First-principles data

Zn3BeS4 (space group I-42m), S vacancy (V_S) diffusion, ion charge: -2, path: the easiest by HSE06 on a learned potential's paths → Em 1.68 eV
magnesium oxide (MgO), vacancy-assisted diffusion of substitutional Sc on Mg sites, 1- charge state by RPA+ on r²SCAN's orbitals (remark: this method missed its lab check) → energy barrier for migration in three dimensions 3.00 eV